{"formula": "BaGePdSi₂", "sg": "#107", "xc": "HSE06 hybrid DFT", "unit cell volume (Z = 2) [Å³]": 204.0}
{"formula": "C₄Ge₅Si₇", "sg": "#6", "xc": "r2SCAN meta-GGA", "unit cell volume [Å³]": 249.1, "number of formula units Z": 1}
{"formula": "InIrLi₂", "sg": "#139", "xc": "AM05", "unit cell volume (8 atoms) [Å³]": 119.8, "volume per atom [Å³]": 14.98}
{"formula": "NbSe₇TaTeW₂", "sg": "#8", "xc": "PBE+D3(BJ)", "volume of the unit cell [Å³]": 504.7, "number of formula units Z": 2, "volume per atom [Å³]": 21.03}
{"formula": "Al₆Ge₂Mn", "sg": "#189", "xc": "r2SCAN+rVV10", "unit cell volume (Z = 1) [Å³]": 141.0}
{"formula": "ScS", "sg": "P63/mmc", "xc": "PET-OMat-S (machine-learned potential)", "volume of the conventional unit cell (Z = 2) [Å³]": 72.78}
{"formula": "BiGaS", "sg": "#166", "xc": "r2SCAN+rVV10", "unit cell volume (hexagonal axes, 18 atoms) [Å³]": 434.4, "volume per atom [Å³]": 24.13}
{"formula": "CrGeLiO₄", "sg": "#95", "xc": "r2SCAN+U+rVV10", "conventional cell volume [Å³]": 274.4, "number of formula units Z": 4, "volume per atom [Å³]": 9.800}
{"formula": "BaF₈W", "sg": "#33", "xc": "r2SCAN meta-GGA", "unit-cell volume [Å³]": 572.8, "number of atoms in the cell": 40}
{"formula": "InAlSb2", "sg": "P-4m2", "xc": "WC", "unit-cell volume [Å³]": 126.8, "number of formula units Z": 1}
{"formula": "Ni5BeB2", "sg": "I4/mcm", "xc": "r2SCAN meta-GGA", "unit cell volume [Å³]": 279.4, "number of formula units Z": 4}
{"formula": "simple cubic Bi", "sg": "#221", "xc": "PET-MAD-S 1.6 (machine-learned potential)", "unit-cell volume [Å³]": 34.45, "number of atoms in the cell": 1, "volume per atom [Å³]": 34.45}